monoclinic TcTiKS3 (No. 11) / r2SCAN / volume 21.0 Å³ per atom
In5AsSb4 (I-4) / optPBE-vdW (remark: without LO-TO splitting) / top optical phonon 189 cm⁻¹
monoclinic MoCaN3 (No. 12) / r2SCAN / mean electron mass 2.80 electron masses
orthorhombic NbCa2O3N (No. 36), holes / r²SCAN + spin-orbit coupling (remark: The holes are so heavy that they may hop rather than move in bands, which the calculation assumes) / Seebeck coefficient at 900 K (doping 1e+18 per cm³) 880 μV/K / Seebeck coefficient at 900 K (doping 1e+19 per cm³) 681 μV/K / Seebeck coefficient at 900 K (doping 1e+20 per cm³) 483 μV/K / Seebeck coefficient at 900 K (doping 1e+21 per cm³) 283 μV/K
orthorhombic Ti2IBr2Cl (No. 31) / r²SCAN+U+rVV10 shifted to the HSE06 gap / refractive index at long wavelengths 1.98 / electronic permittivity 3.94 / refractive index at 589 nm 2.06 / birefringence at long wavelengths 0.102 / birefringence at 589 nm 0.161 / onset of direct absorption at 1 per μm 2.74 eV
Sr4CaAu2O8 (I4/mmm) / r2SCAN / electronic permittivity 4.34 / ionic permittivity 14.9 / refractive index 2.08 / birefringence 0.149 / reflectance below the gap 0.124 / electronic polarisability 27.6 Å³ per formula unit
monoclinic In2P2S6 (No. 7) / r²SCAN+rVV10 shifted to the HSE06 gap / refractive index at 589 nm (at 15° from a) 2.56 / refractive index at 589 nm (along b) 2.88 / refractive index at 589 nm (at 49° from c) 2.89
tetragonal TlNi11Nb3Sb2 (No. 123) / r2SCAN / mean surface energy of the equilibrium shape 0.64 J/m² / share of the equilibrium shape on its main form of face 75 % / flatness of the equilibrium shape 5.74 / elongation of the equilibrium shape 1 / sphericity of the equilibrium shape 0.58 / formation energy of a 5 nm particle -0.088 eV per atom